We ran SevenNet-0 (machine-learned potential) on InPt2Y2 in P4/mbm and found that its cell volume V (10 atoms) is 224.6 Å³. When FeNi2S4 in C2/m is calculated with SevenNet-l3i5 (machine-learned potential), the cell volume (14 atoms) is 194.9 Å³ and the volume per atom is 13.92 Å³. When AgPd2Ba2 in C2/c is calculated with HSE12, the cell volume is 548.8 Å³ and the number of atoms in the cell is 20. When SnCdAs2 in P-4m2 is calculated with r2SCAN+D3(BJ), the cell volume V is 111.6 Å³, the number of formula units Z is 1 and the volume per atom is 27.89 Å³.